Computed values

We ran MACE-MPA-0 (machine-learned potential) on Mo2NiAs [P21/m, no. 11] and found that its ΔEf is -0.1 eV per atom.

When Ta2Rh3 [I4/mmm, no. 139] is calculated with RPA@r2SCAN (remark: doubtful: it includes the strain energy of another functional's geometry), the ΔEf is -0.5 eV per atom.

We ran r²SCAN on CaAg2TeS4 [Imma] and found that its ΔEf is -0.6 eV per atom.

We ran PBEsol on monoclinic copper germanium sulfide and found that its ΔEf is -0.4 eV per atom. Experiment gives it a formation enthalpy of -226 kJ/mol (298 K, EMF).

We ran PBEsol on RbMgSbI6 [P312, no. 149] and found that its ΔEf is -1.0 eV per atom.

When HoAuIn [P-62m, no. 189] is calculated with PBEsol, the ΔEf is -0.8 eV per atom.

We ran BLYP on Ti4MoIr3 [I4/mmm] (remark: doubtful: it includes the strain energy of another functional's geometry) and found that its ΔEf is -0.8 eV per atom.

When SrScBi2 [R-3m, no. 166] is calculated with r2SCAN+rVV10, the ΔEf is -0.9 eV per atom.

When BiCd2O2(AsO4) [Cmc21, no. 36] is calculated with r²SCAN, the ΔEf is -1.4 eV per atom.

When PbGeTe3 [P-31m, no. 162] is calculated with PET-MAD-S 1.6 (machine-learned potential) (remark: doubtful: it includes the strain energy of another functional's geometry), the ΔEf is -0.2 eV per atom.

When zirconium selenite [Pa-3, no. 205] is calculated with r2SCAN+rVV10, the ΔEf is -1.8 eV per atom. Experimentally, Zr(SeO3)2 (phase not stated) has a formation enthalpy of -1609.5 kJ/mol (298.15 K, HF solution calorimetry).

When Zr3Si [P42/n, no. 86] is calculated with r²SCAN, the ΔEf is -0.6 eV per atom. In the lab, it shows a formation enthalpy of -52 kcal/mol, or -0.564 eV/atom (single crystal, 298.15 K).

When NbMnSi [Pnma, no. 62] is calculated with r²SCAN, the ΔEf is -0.6 eV per atom.

When EuBiW2O9 [Pnma] is calculated with PBE, the ΔEf is -2.2 eV per atom.

When CsLiSnBr6 [P312, no. 149] is calculated with PBEsol+D3(BJ), the ΔEf is -1.4 eV per atom.

When Mn3GaC2 [P63/mmc, no. 194] is calculated with r²SCAN, the ΔEf is -0.1 eV per atom.

When Sr2AgSi [R3m, no. 160] is calculated with r2SCAN+rVV10, the ΔEf is -0.3 eV per atom.

When Hg3Se2Br2 [C2/m, no. 12] is calculated with r2SCANh, the ΔEf is -0.5 eV per atom.

We ran r2SCAN+U on MnGeF6 [Fm-3m, no. 225] and found that its ΔEf is -2.8 eV per atom.

When FeAl2O4 [I41/amd] is calculated with r2SCAN+U+rVV10, the ΔEf is -2.9 eV per atom. In experiments on FeAl2O4 (Fd-3m), the formation enthalpy is -1985 kJ/mol.

When AlCrS3 [Cmc21, no. 36] is calculated with r2SCAN+rVV10, the ΔEf is -1.1 eV per atom.

When Eu2SiN2O2 [P-3m1, no. 164] is calculated with SevenNet-0 (machine-learned potential), the ΔEf is -1.4 eV per atom.

When BaCu6Si2 [P4/mmm, no. 123] is calculated with r²SCAN, the ΔEf is -0.1 eV per atom.

We ran r²SCAN on a disordered solid solution of Fe2Mn0.5V0.5Al [I4mm, no. 107] and found that its ΔEf is -0.2 eV per atom.